First-principles data

Crystal, Space group, Method, Remark, Result
chalcopyrite CdSnP2, I-42d, r2SCAN + spin-orbit coupling, "The undoped crystal's own electrons and holes change the coefficient by 10 μV/K or more up to 10¹⁸ per cm³ at 900 K, and the second set's often at heavier doping and lower temperature too. Those values hang on the gap, and on giving electrons and holes the same relaxation time. r2SCAN usually makes a gap too narrow. HSE06 gives these bands a gap of 1.24 eV", undoped conductivity σ divided by scattering time τ at 600 K 0.00094 ×10¹⁸ per Ω m s; undoped conductivity σ divided by scattering time τ at 900 K 0.028 ×10¹⁸ per Ω m s
tetragonal Hf3 Ni4 Sb4, I-42m, r2SCAN + spin-orbit coupling, "The undoped crystal's own electrons and holes change the coefficient by 10 μV/K or more up to 10¹⁸ per cm³ at 600 K and up to 10¹⁹ at 900 K, and the second set's often at heavier doping and lower temperature too. Those values, of which some even have their sign reversed, hang on the gap, and on giving electrons and holes the same relaxation time. HSE06 gives these bands a gap of 0.84 eV", "conductivity-to-relaxation-time ratio (undoped, a direction, 600 K) 0.0089 ×10¹⁸ per Ω m s; conductivity-to-relaxation-time ratio (undoped, a direction, 900 K) 0.20 ×10¹⁸ per Ω m s; intrinsic electrical conductivity in the c direction divided by the relaxation time at 600 K 0.012 ×10¹⁸ per Ω m s; intrinsic electrical conductivity in the c direction divided by the relaxation time at 900 K 0.25 ×10¹⁸ per Ω m s"
tetragonal ordered CdSe0.5S0.5, I-42d, r2SCAN + spin-orbit coupling, -, undoped conductivity σ divided by scattering time τ at 900 K 0.0029 ×10¹⁸ per Ω m s
monoclinic Au2 Mg1 O4 Pt1, P2/m, r2SCAN + spin-orbit coupling, "The undoped crystal's own electrons and holes change the coefficient by 10 μV/K or more up to 10¹⁹ per cm³ at 300 K, up to 10¹⁹ at 600 K and up to 10²⁰ at 900 K, and the second set's often at heavier doping and lower temperature too. Those values hang on the gap, and on giving electrons and holes the same relaxation time. r2SCAN usually makes a gap too narrow. HSE06 gives these bands a gap of 0.75 eV", undoped conductivity σ divided by scattering time τ at 300 K 0.27 ×10¹⁸ per Ω m s; undoped conductivity σ divided by scattering time τ at 600 K 1.9 ×10¹⁸ per Ω m s; undoped conductivity σ divided by scattering time τ at 900 K 4.7 ×10¹⁸ per Ω m s
trigonal C2 Cs2 Pd1, P-3m1, r2SCAN + spin-orbit coupling, -, undoped conductivity σ divided by scattering time τ at 900 K 0.00036 ×10¹⁸ per Ω m s
Zr2N2S, P-3m1, r2SCAN + spin-orbit coupling, "The undoped crystal's own electrons and holes change the coefficient by 10 μV/K or more up to 10¹⁸ per cm³ at 900 K, and the second set's often at heavier doping and lower temperature too. Those values hang on the gap, and on giving electrons and holes the same relaxation time. r2SCAN usually makes a gap too narrow. HSE06 gives these bands a gap of 1.42 eV", "conductivity-to-relaxation-time ratio (undoped, a direction, 600 K) 0.00076 ×10¹⁸ per Ω m s; conductivity-to-relaxation-time ratio (undoped, a direction, 900 K) 0.025 ×10¹⁸ per Ω m s; intrinsic electrical conductivity in the c direction divided by the relaxation time at 600 K 0.00060 ×10¹⁸ per Ω m s; intrinsic electrical conductivity in the c direction divided by the relaxation time at 900 K 0.019 ×10¹⁸ per Ω m s"
η-TiNi3, P63/mmc, r2SCAN + spin-orbit coupling, "The undoped crystal's own electrons and holes change the coefficient by 10 μV/K or more up to 10²¹ per cm³ at 300 K, up to 10²¹ at 600 K and up to 10²¹ at 900 K, and the second set's often at heavier doping and lower temperature too. Those values, of which some even have their sign reversed, hang on the overlap, and on giving electrons and holes the same relaxation time", undoped conductivity σ divided by scattering time τ at 300 K 79 ×10¹⁸ per Ω m s; undoped conductivity σ divided by scattering time τ at 600 K 81 ×10¹⁸ per Ω m s; undoped conductivity σ divided by scattering time τ at 900 K 84 ×10¹⁸ per Ω m s
TaTe4, P4/mcc, r2SCAN + spin-orbit coupling, "The undoped crystal's own electrons and holes change the coefficient by 10 μV/K or more up to 10²¹ per cm³ at 300 K, up to 10²¹ at 600 K and up to 10²¹ at 900 K, and the second set's often at heavier doping and lower temperature too. Those values, of which some even have their sign reversed, hang on the overlap, and on giving electrons and holes the same relaxation time. r2SCAN can close a real gap. HSE06 gives these bands no gap", "conductivity-to-relaxation-time ratio (undoped, a direction, 300 K) 73 ×10¹⁸ per Ω m s; conductivity-to-relaxation-time ratio (undoped, a direction, 600 K) 73 ×10¹⁸ per Ω m s; conductivity-to-relaxation-time ratio (undoped, a direction, 900 K) 73 ×10¹⁸ per Ω m s; intrinsic electrical conductivity in the c direction divided by the relaxation time at 300 K 180 ×10¹⁸ per Ω m s; intrinsic electrical conductivity in the c direction divided by the relaxation time at 600 K 180 ×10¹⁸ per Ω m s; intrinsic electrical conductivity in the c direction divided by the relaxation time at 900 K 170 ×10¹⁸ per Ω m s"
LaCuW2O8, P-1, r2SCAN + spin-orbit coupling, "The undoped crystal's own electrons and holes change the coefficient by 10 μV/K or more up to 10¹⁸ per cm³ at 900 K, and the second set's often at heavier doping and lower temperature too. Those values hang on the gap, and on giving electrons and holes the same relaxation time. r2SCAN usually makes a gap too narrow. HSE06 gives these bands a gap of 2.63 eV", undoped conductivity σ divided by scattering time τ at 900 K 0.00069 ×10¹⁸ per Ω m s
NbSeCl3, P2/c, r2SCAN + spin-orbit coupling, "The undoped crystal's own electrons and holes change the coefficient by 10 μV/K or more up to 10¹⁹ per cm³ at 900 K, and the second set's often at heavier doping and lower temperature too. Those values hang on the gap, and on giving electrons and holes the same relaxation time. r2SCAN usually makes a gap too narrow. HSE06 gives these bands a gap of 1.81 eV", undoped conductivity σ divided by scattering time τ at 600 K 0.00026 ×10¹⁸ per Ω m s; undoped conductivity σ divided by scattering time τ at 900 K 0.011 ×10¹⁸ per Ω m s
monoclinic Ag2 Ge1 In2 Se6, Cc, HSE06 + spin-orbit coupling, -, "conductivity-to-relaxation-time ratio (undoped, most conductive direction, 900 K) 0.0018 ×10¹⁸ per Ω m s; σ2/τ (undoped, 900 K) 0.0016 ×10¹⁸ per Ω m s; undoped electrical conductivity over relaxation time along the third principal axis at 900 K 0.0015 ×10¹⁸ per Ω m s"
orthorhombic Ba1 Sb2 Zn2, Pnma, HSE06 + spin-orbit coupling, -, intrinsic electrical conductivity in the c direction divided by the relaxation time at 300 K 0.25 ×10¹⁸ per Ω m s; intrinsic electrical conductivity in the c direction divided by the relaxation time at 600 K 0.97 ×10¹⁸ per Ω m s; intrinsic electrical conductivity in the c direction divided by the relaxation time at 900 K 2.1 ×10¹⁸ per Ω m s
monoclinic Bi1 La2 O5, P21/c, r2SCAN + spin-orbit coupling, "The undoped crystal's own electrons and holes change the coefficient by 10 μV/K or more up to 10²⁰ per cm³ at 300 K, up to 10²⁰ at 600 K and up to 10²¹ at 900 K, and the second set's often at heavier doping and lower temperature too. Those values, of which some even have their sign reversed, hang on the gap, and on giving electrons and holes the same relaxation time. r2SCAN usually makes a gap too narrow. HSE06 gives these bands a gap of 0.11 eV", undoped conductivity σ divided by scattering time τ at 300 K 2.8 ×10¹⁸ per Ω m s; undoped conductivity σ divided by scattering time τ at 600 K 7.5 ×10¹⁸ per Ω m s; undoped conductivity σ divided by scattering time τ at 900 K 12 ×10¹⁸ per Ω m s
Ag2ZnSnS4, I-4, HSE06 + spin-orbit coupling, -, undoped conductivity σ divided by scattering time τ at 900 K 0.00021 ×10¹⁸ per Ω m s
Pt5PbSi, P4/mmm, r2SCAN + spin-orbit coupling, "The undoped crystal's own electrons and holes change the coefficient by 10 μV/K or more up to 10²¹ per cm³ at 300 K, up to 10²¹ at 600 K and up to 10²¹ at 900 K, and the second set's often at heavier doping and lower temperature too. Those values, of which some even have their sign reversed, hang on the overlap, and on giving electrons and holes the same relaxation time. HSE06 gives these bands no gap", "conductivity-to-relaxation-time ratio (undoped, a direction, 300 K) 110 ×10¹⁸ per Ω m s; conductivity-to-relaxation-time ratio (undoped, a direction, 600 K) 110 ×10¹⁸ per Ω m s; conductivity-to-relaxation-time ratio (undoped, a direction, 900 K) 110 ×10¹⁸ per Ω m s; intrinsic electrical conductivity in the c direction divided by the relaxation time at 300 K 170 ×10¹⁸ per Ω m s; intrinsic electrical conductivity in the c direction divided by the relaxation time at 600 K 170 ×10¹⁸ per Ω m s; intrinsic electrical conductivity in the c direction divided by the relaxation time at 900 K 170 ×10¹⁸ per Ω m s"
tetragonal Ge1 In4 Sb2 Te1, I-42m, HSE06 + spin-orbit coupling, -, undoped conductivity σ divided by scattering time τ at 300 K 0.0098 ×10¹⁸ per Ω m s; undoped conductivity σ divided by scattering time τ at 600 K 0.22 ×10¹⁸ per Ω m s; undoped conductivity σ divided by scattering time τ at 900 K 0.71 ×10¹⁸ per Ω m s
orthorhombic ordered BaTe0.5Se1.5, Immm, r2SCAN + spin-orbit coupling, "The undoped crystal's own electrons and holes change the coefficient by 10 μV/K or more up to 10²¹ per cm³ at 300 K, up to 10²¹ at 600 K and up to 10²¹ at 900 K, and the second set's often at heavier doping and lower temperature too. Those values, of which some even have their sign reversed, hang on the overlap, and on giving electrons and holes the same relaxation time. r2SCAN can close a real gap. HSE06 gives these bands no gap", "conductivity-to-relaxation-time ratio (undoped, a direction, 300 K) 56 ×10¹⁸ per Ω m s; conductivity-to-relaxation-time ratio (undoped, a direction, 600 K) 55 ×10¹⁸ per Ω m s; conductivity-to-relaxation-time ratio (undoped, a direction, 900 K) 54 ×10¹⁸ per Ω m s; undoped electrical conductivity over relaxation time along the b axis at 300 K 720 ×10¹⁸ per Ω m s; undoped electrical conductivity over relaxation time along the b axis at 600 K 740 ×10¹⁸ per Ω m s; undoped electrical conductivity over relaxation time along the b axis at 900 K 740 ×10¹⁸ per Ω m s"
tetragonal ordered Cd0.5Zn0.5O, P-4m2, HSE06 + spin-orbit coupling, -, undoped conductivity σ divided by scattering time τ at 900 K 0.0011 ×10¹⁸ per Ω m s
monoclinic Ni1 Pt2 Se6, C2/m, r2SCAN + spin-orbit coupling, "The undoped crystal's own electrons and holes change the coefficient by 10 μV/K or more up to 10²⁰ per cm³ at 300 K, up to 10²⁰ at 600 K and up to 10²¹ at 900 K, and the second set's often at heavier doping and lower temperature too. Those values, of which some even have their sign reversed, hang on the overlap, and on giving electrons and holes the same relaxation time. r2SCAN can close a real gap. HSE06 gives these bands a gap of 0.11 eV", undoped conductivity σ divided by scattering time τ at 300 K 12 ×10¹⁸ per Ω m s; undoped conductivity σ divided by scattering time τ at 600 K 18 ×10¹⁸ per Ω m s; undoped conductivity σ divided by scattering time τ at 900 K 24 ×10¹⁸ per Ω m s
MgHgS2, R3m, HSE06 + spin-orbit coupling, -, undoped conductivity σ divided by scattering time τ at 900 K 0.00021 ×10¹⁸ per Ω m s
rhombohedral Sb3 Sc1 Te6, R-3m, r2SCAN + spin-orbit coupling, "The undoped crystal's own electrons and holes change the coefficient by 10 μV/K or more up to 10¹⁸ per cm³ at 600 K and up to 10¹⁹ at 900 K, and the second set's often at heavier doping and lower temperature too. Those values, of which some even have their sign reversed, hang on the gap, and on giving electrons and holes the same relaxation time. r2SCAN usually makes a gap too narrow. HSE06 gives these bands a gap of 0.87 eV", "conductivity-to-relaxation-time ratio (undoped, a direction, 300 K) 2e-05 ×10¹⁸ per Ω m s; conductivity-to-relaxation-time ratio (undoped, a direction, 600 K) 0.029 ×10¹⁸ per Ω m s; conductivity-to-relaxation-time ratio (undoped, a direction, 900 K) 0.39 ×10¹⁸ per Ω m s; intrinsic electrical conductivity in the c direction divided by the relaxation time at 300 K 6.1e-06 ×10¹⁸ per Ω m s; intrinsic electrical conductivity in the c direction divided by the relaxation time at 600 K 0.0072 ×10¹⁸ per Ω m s; intrinsic electrical conductivity in the c direction divided by the relaxation time at 900 K 0.090 ×10¹⁸ per Ω m s"
monoclinic ordered YAgTe1.5Se0.5, Cm, r2SCAN + spin-orbit coupling, "The undoped crystal's own electrons and holes change the coefficient by 10 μV/K or more up to 10¹⁸ per cm³ at 900 K, and the second set's often at heavier doping and lower temperature too. Those values hang on the gap, and on giving electrons and holes the same relaxation time. r2SCAN usually makes a gap too narrow. HSE06 gives these bands a gap of 1.23 eV", "conductivity-to-relaxation-time ratio (undoped, most conductive direction, 600 K) 0.00085 ×10¹⁸ per Ω m s; conductivity-to-relaxation-time ratio (undoped, most conductive direction, 900 K) 0.029 ×10¹⁸ per Ω m s; σ2/τ (undoped, 600 K) 0.00066 ×10¹⁸ per Ω m s; σ2/τ (undoped, 900 K) 0.021 ×10¹⁸ per Ω m s; undoped electrical conductivity over relaxation time along the third principal axis at 600 K 0.00036 ×10¹⁸ per Ω m s; undoped electrical conductivity over relaxation time along the third principal axis at 900 K 0.012 ×10¹⁸ per Ω m s"
tetragonal Ag1 As2 In3 S2, P-4m2, r2SCAN + spin-orbit coupling, "The undoped crystal's own electrons and holes change the coefficient by 10 μV/K or more up to 10¹⁸ per cm³ at 300 K, up to 10¹⁹ at 600 K and up to 10²⁰ at 900 K, and the second set's often at heavier doping and lower temperature too. Those values, of which some even have their sign reversed, hang on the gap, and on giving electrons and holes the same relaxation time. r2SCAN usually makes a gap too narrow", undoped conductivity σ divided by scattering time τ at 300 K 0.028 ×10¹⁸ per Ω m s; undoped conductivity σ divided by scattering time τ at 600 K 0.47 ×10¹⁸ per Ω m s; undoped conductivity σ divided by scattering time τ at 900 K 1.4 ×10¹⁸ per Ω m s
half-Heusler LiInGe, F-43m, r2SCAN + spin-orbit coupling, "The undoped crystal's own electrons and holes change the coefficient by 10 μV/K or more up to 10¹⁸ per cm³ at 300 K, up to 10¹⁹ at 600 K and up to 10²⁰ at 900 K, and the second set's often at heavier doping and lower temperature too. Those values, of which some even have their sign reversed, hang on the gap, and on giving electrons and holes the same relaxation time. r2SCAN can close a real gap", undoped conductivity σ divided by scattering time τ at 300 K 0.35 ×10¹⁸ per Ω m s; undoped conductivity σ divided by scattering time τ at 600 K 1.4 ×10¹⁸ per Ω m s; undoped conductivity σ divided by scattering time τ at 900 K 4.6 ×10¹⁸ per Ω m s
rhombohedral Bi2 S2 Se1, R-3m, HSE06 + spin-orbit coupling, -, "conductivity-to-relaxation-time ratio (undoped, a direction, 300 K) 1.3e-05 ×10¹⁸ per Ω m s; conductivity-to-relaxation-time ratio (undoped, a direction, 600 K) 0.021 ×10¹⁸ per Ω m s; conductivity-to-relaxation-time ratio (undoped, a direction, 900 K) 0.32 ×10¹⁸ per Ω m s; intrinsic electrical conductivity in the c direction divided by the relaxation time at 300 K 2.9e-06 ×10¹⁸ per Ω m s; intrinsic electrical conductivity in the c direction divided by the relaxation time at 600 K 0.0049 ×10¹⁸ per Ω m s; intrinsic electrical conductivity in the c direction divided by the relaxation time at 900 K 0.070 ×10¹⁸ per Ω m s"
monoclinic Cd1 Cu2 S2 Si1 Te2, C2, r2SCAN + spin-orbit coupling, "The undoped crystal's own electrons and holes change the coefficient by 10 μV/K or more up to 10¹⁸ per cm³ at 900 K, and the second set's often at heavier doping and lower temperature too. Those values hang on the gap, and on giving electrons and holes the same relaxation time. r2SCAN usually makes a gap too narrow. HSE06 gives these bands a gap of 1.55 eV", "conductivity-to-relaxation-time ratio (undoped, most conductive direction, 600 K) 0.00040 ×10¹⁸ per Ω m s; conductivity-to-relaxation-time ratio (undoped, most conductive direction, 900 K) 0.017 ×10¹⁸ per Ω m s; σ2/τ (undoped, 600 K) 0.00037 ×10¹⁸ per Ω m s; σ2/τ (undoped, 900 K) 0.017 ×10¹⁸ per Ω m s; undoped electrical conductivity over relaxation time along the third principal axis at 600 K 0.00028 ×10¹⁸ per Ω m s; undoped electrical conductivity over relaxation time along the third principal axis at 900 K 0.013 ×10¹⁸ per Ω m s"
CuHg2GaTe4, I-42m, r2SCAN + spin-orbit coupling, "The undoped crystal's own electrons and holes change the coefficient by 10 μV/K or more up to 10¹⁹ per cm³ at 300 K, up to 10¹⁹ at 600 K and up to 10²⁰ at 900 K, and the second set's often at heavier doping and lower temperature too. Those values, of which some even have their sign reversed, hang on the gap, and on giving electrons and holes the same relaxation time. r2SCAN usually makes a gap too narrow", undoped conductivity σ divided by scattering time τ at 300 K 0.33 ×10¹⁸ per Ω m s; undoped conductivity σ divided by scattering time τ at 600 K 1.1 ×10¹⁸ per Ω m s; undoped conductivity σ divided by scattering time τ at 900 K 2.0 ×10¹⁸ per Ω m s
tetragonal Bi1 Cu1 O1 Se1, P4/nmm, HSE06 + spin-orbit coupling, -, "conductivity-to-relaxation-time ratio (undoped, a direction, 600 K) 0.012 ×10¹⁸ per Ω m s; conductivity-to-relaxation-time ratio (undoped, a direction, 900 K) 0.24 ×10¹⁸ per Ω m s; intrinsic electrical conductivity in the c direction divided by the relaxation time at 600 K 0.0036 ×10¹⁸ per Ω m s; intrinsic electrical conductivity in the c direction divided by the relaxation time at 900 K 0.055 ×10¹⁸ per Ω m s"
BaMg5Si3, Cmcm, r2SCAN + spin-orbit coupling, "The undoped crystal's own electrons and holes change the coefficient by 10 μV/K or more up to 10¹⁹ per cm³ at 300 K, up to 10²⁰ at 600 K and up to 10²⁰ at 900 K, and the second set's often at heavier doping and lower temperature too. Those values, of which some even have their sign reversed, hang on the overlap, and on giving electrons and holes the same relaxation time. r2SCAN can close a real gap. HSE06 gives these bands a gap of 0.07 eV", intrinsic electrical conductivity in the c direction divided by the relaxation time at 300 K 1.7 ×10¹⁸ per Ω m s; intrinsic electrical conductivity in the c direction divided by the relaxation time at 600 K 4.1 ×10¹⁸ per Ω m s; intrinsic electrical conductivity in the c direction divided by the relaxation time at 900 K 6.9 ×10¹⁸ per Ω m s
orthorhombic ordered In0.2Al0.8Sb, Imm2, r2SCAN + spin-orbit coupling, -, undoped conductivity σ divided by scattering time τ at 600 K 8.8e-05 ×10¹⁸ per Ω m s; undoped conductivity σ divided by scattering time τ at 900 K 0.0079 ×10¹⁸ per Ω m s
CaMg2As2, P-3m1, HSE06 + spin-orbit coupling, -, "conductivity-to-relaxation-time ratio (undoped, a direction, 900 K) 0.00012 ×10¹⁸ per Ω m s; intrinsic electrical conductivity in the c direction divided by the relaxation time at 900 K 7.6e-05 ×10¹⁸ per Ω m s"
monoclinic Ag1 O5 Ti1 V1, C2/c, r2SCAN + spin-orbit coupling, "The undoped crystal's own electrons and holes change the coefficient by 10 μV/K or more up to 10¹⁸ per cm³ at 900 K, and the second set's often at heavier doping and lower temperature too. Those values hang on the gap, and on giving electrons and holes the same relaxation time. r2SCAN usually makes a gap too narrow. HSE06 gives these bands a gap of 2.74 eV; The holes are so heavy that they may hop rather than move in bands, which the calculation assumes", undoped conductivity σ divided by scattering time τ at 900 K 0.00083 ×10¹⁸ per Ω m s